Task: estimate the r2SCAN+rVV10 result for C15H14O4S (space group #2).
Answer: volume of the conventional unit cell (Z = 2) 639.9 Å³